Computed values

r2SCAN+U run on CuLiO2 [C2/m], temperature: 300 finished: largest eigenvalue of κ_lat (r2SCAN+U, phonon BTE, T = 300 K) = 33.03 W/(m K), κ_l,avg (300 K, isotopically pure, BTE, r²SCAN+U) = 15.65 W/(m K), four-phonon contribution to the total scattering rate of heat-carrying phonons at 300 K (BTE, r2SCAN+U) = 15.5 %, mean free path at which the normalized cumulative κ_ph reaches 0.5 at 300 K in r²SCAN+U BTE calculations = 15.8 nm, r2SCAN+U phonon thermal conductivity in the a direction at 300 K from Boltzmann transport theory = 6.16 W/(m K), b-axis lattice thermal conductivity κ_l at T = 300 K from Boltzmann transport theory at the r²SCAN+U level = 33.03 W/(m K)
MACE-MPA-0 (machine-learned potential) run on Ba2LiSbO [P4/mmm] finished: lowest optical-branch frequency at the BZ center (negative for an imaginary mode) = -167.9 cm-1
DFT-r2SCAN run on InLaPO [R-3m] finished: static relative permittivity = 19
r2SCAN+rVV10 run on cubic Li2Te (111)/cubic Ge (111) interface finished: work of separation (WoS) = 0.558 J/m², minimum interfacial distance = 2.59 Å, interface dipole barrier = -1.58 eV
DFT-HSE06 run on antiperovskite Sr3SnO [Pm-3m], interstitial Sr (remark: further charges may be stable) finished: (+1/+2) charge transition level above the VBM = 0.16 eV, (+1/+2) charge transition level below the CBM = 0.00 eV, (0/+1) charge transition level above the VBM = 0.16 eV, donor ionization energy (0/+1) = 0.00 eV
rev-vdW-DF2 run on VSb3Se8 [R-3m] finished: E_form = -0.3 eV per atom
r2SCAN + spin-orbit coupling run on Bi2Sr2O2Se3 [C2/m] (remark: The undoped crystal's own electrons and holes change the coefficient by 10 μV/K or more up to 10¹⁸ per cm³ at 900 K, and the second set's often at heavier doping and lower temperature too. Those values hang on the gap, and on giving electrons and holes the same relaxation time. r2SCAN usually makes a gap too narrow. HSE06 gives these bands a gap of 1.24 eV) finished: undoped Seebeck coefficient α at 600 K (scattering rate ∝ DOS) = 630 uV/K, undoped Seebeck coefficient α at 900 K (scattering rate ∝ DOS) = 389 uV/K
DFT-HSE06 run on Zn4Sr2Ba [Immm] finished: calculated energy gap = 0.0 eV
r2SCAN+rVV10 with HSE06 band edges run on Ibam Ba2ZnSb2(010) on R-3m RbTbSe2(0001) (remark: 4f levels left out) finished: valence band offset (Ba2ZnSb2 relative to RbTbSe2) = -0.372 eV, conduction band offset (Ba2ZnSb2 relative to RbTbSe2) = -2.30 eV
DFT-r2SCAN run on Ti6As2O [C2/m] finished: stiffness coefficient c44 = 86.9 GPa, stiffness coefficient c55 = 84.6 GPa, stiffness coefficient c66 = 96.9 GPa, stiffness coefficient c15 = 2.7 GPa, stiffness coefficient c25 = 6.1 GPa, stiffness coefficient c35 = -8.6 GPa
DFT-r2SCAN run on Hf(SO4)2 [Pnma] finished: O rms displacement from equilibrium along a, ⟨u_a²⟩^(1/2), at 298 K = 0.108 Å, square root of the b-axis mean-square displacement of O at 298 K = 0.111 Å, root-mean-square displacement of oxygen along the c axis at 298 K = 0.116 Å
r2SCAN shifted to the HSE06 gap run on Ca4K2Si8O21 [P-1] finished: n (λ = 589 nm, E at 31° to b) = 1.58, index of refraction at 589 nm almost perpendicular to the ab-plane = 1.59, refractive index at 589 nm for light polarized at 13° to a = 1.59
DFT-r2SCAN run on La2Rh6B [Fm-3m], (110) surface, ending in half a plane of Rh over La2Rh2B finished: outward displacement of the outermost Rh atoms relative to the slab centre = -0.33 Å
DFT-r2SCAN run on ZnZrSc [I4mm] finished: ε_2 at 0.5 eV excluding the intraband (Drude) term = 62, ε_2 at 0.75 eV excluding the intraband (Drude) term = 46, ε_2 at 1 eV excluding the intraband (Drude) term = 40, ε_2 at 1.25 eV excluding the intraband (Drude) term = 30, ε_2 at 1.5 eV excluding the intraband (Drude) term = 21, ε_2 at 2 eV excluding the intraband (Drude) term = 22
r2SCAN+rVV10 run on amorphous As50P9Sb9S32 (remark: a learned potential made the glass; this method failed its lab check; its conductivities tend to be low) finished: κ_AF(600 K) = 0.167 W/(m K)
r2SCAN+rVV10 run on CdHgRb2Cl6 [I4/m] finished: rubidium electric field gradient (V_zz) = -2.47 ×10²¹ V/m², asymmetry parameter η of the Rb EFG tensor = 0.00, magnitude of the Rb quadrupole coupling constant = 7.96 MHz, frequency of the uppermost Rb NQR line = 3.98 MHz, cadmium electric field gradient (V_zz) = -0.29 ×10²¹ V/m², asymmetry parameter η of the Cd EFG tensor = 0.14
r2SCAN+rVV10 with HSE06 band edges run on trigonal SrMg2Bi2 (0001) on top of orthorhombic Cs2S3 (110) finished: valence band offset (SrMg2Bi2 relative to Cs2S3) = 1.48 eV, conduction band offset (SrMg2Bi2 relative to Cs2S3) = -0.375 eV
DFT-r2SCAN run on Ba2Mn2NpN6 [R-3m] finished: E_form = -0.9 eV per atom
DFT-r2SCAN run on Ru2FeThB2 [P-6m2] finished: magnetic moment per atom = 0.0 μ_B/atom
SCAN run on MnCsSb [P4/nmm], constrained to the RbMnSb lattice finished: electron effective mass m* = 0.38 mₑ
r2SCAN with HSE06 band edges run on Pr4Na5Si4O16F [I-4], N incorporated on the O sublattice (N_O), 8g site at (0.05, 0.18, 0.22), under growth conditions most favorable to the defect finished: ΔE_f(q = 0) with the Fermi energy at the VBM = 2.21 eV, ΔE_f(q = -1) with the Fermi energy at the VBM = 4.80 eV
r2SCAN+U shifted to the HSE06 gap run on Cr4OF11 [C2] finished: index of refraction at 589 nm for light polarized 50° from the c-axis = 1.67, refractive index for 589 nm light polarised parallel to the b-axis = 1.68, refractive index at 589 nm for light polarized at 33° to a = 2.15
rVV10 run on C4Cl3CoO4Ge [R3] finished: elastic constant C33 = 27.78 GPa, elastic constant C44 = 5.00 GPa, isotropic Poisson ratio (VRH) = 0.326
DFT-r2SCAN run on LaLi2NaP2 [P-3m1], absolute temperature 600 K finished: lattice thermal conductivity (k_L) = 1.4 W/(m K), lattice thermal conductivity without isotope scattering = 1.4 W/(m K), lattice thermal conductivity at a grain size of 100 nm = 1.2 W/(m K), thermal diffusivity of the lattice = 0.69 mm²/s, C_V = 2.10 MJ/(m³ K), heat-capacity-weighted anharmonic phonon linewidth as a percentage of frequency = 6.0